Computed values

PbFCl-type ZrOS
functional: r2SCAN+D3(BJ)-ATM
conventional cell volume (6 atoms): 81.98 Å³